First-principles data

amorphous La31Ge27Ti27Ta15 oxide / r2SCAN+rVV10 (remark: a learned potential made the glass) / ρ: 5.616 g/cm^3 / Young's modulus (Y): 92.109 GPa / average number of nearest neighbors per cation: 5.922 / bond length averaged over all bonds: 2.151 Å / ΔEf: -3.022 eV atom⁻¹
C13H8Br2ClN3O2 (P-1, #2) / DFT-HSE06 / computed E_gap: 2.93 eV